According to EAM (force field), Ag (Fm-3m) has a unit cell volume (4 atoms) of 68.40 Å³.
According to MACE-MPA-0 (machine-learned potential), CrAs2 (P63/mmc) (remark: doubtful: it relaxed to a cell whose proportions differ from the given one's by over 8%) has a unit cell volume of 99.08 Å³, a number of formula units Z of 2 and a volume per atom of 16.51 Å³.
At the r2SCAN+rVV10 level, hexagonal GeSb2Te4 (R-3m) shows a unit cell volume (hexagonal axes) of 650.2 Å³ and a number of atoms in the cell of 21.
According to r2SCAN+D3(BJ)-ATM, Y2AlSi2 (Immm, No. 71) has a unit cell volume of 201.2 Å³ and a number of formula units Z of 2.
At the r2SCAN+rVV10 level, palladium dioxide (P-3m1, No. 164) shows a unit cell volume (Z = 1) of 33.36 Å³.
According to PET-OMat-S (machine-learned potential), TiNiSi4 (R-3m, No. 166) has a unit cell volume (hexagonal axes, 18 atoms) of 267.2 Å³ and a volume per atom of 14.84 Å³.
At the MACE-MPA-0+D3(BJ) (machine-learned potential) level, ScPb2BiO6 (Pmm2, No. 25) shows a unit cell volume of 148.8 Å³, a number of atoms in the cell of 10 and a volume per atom of 14.88 Å³.
According to r2SCAN+D3(BJ), C4H9NO2Se (P-1) has a unit cell volume (Z = 2) of 300.7 Å³.
At the r2SCAN+rVV10 level, CuAl3P2Se2 (P-4m2, No. 115) shows a unit cell volume of 167.1 Å³ and a number of formula units Z of 1.
According to r2SCAN meta-GGA, LiKMoSe4 (I-4) has a unit cell volume (Z = 2) of 527.4 Å³.
According to GFN1-xTB (tight binding), InAl3As4 (Amm2, No. 38) has a unit cell volume (16 atoms) of 353.0 Å³ and a volume per atom of 22.06 Å³.
According to r2SCAN meta-GGA, rock-salt scandium arsenide has a unit cell volume (Z = 4) of 164.1 Å³.